Calculated properties

formula, symmetry, functional, result
orthorhombic Cs5AuO5C, Pmm2, r2SCAN+rVV10, mean atomic volume 27 Å³ per atom
cubic InRuCoTa, F-43m, DFT-r2SCAN, Fermi-level DOS including spin-orbit effects 0.37 per eV per atom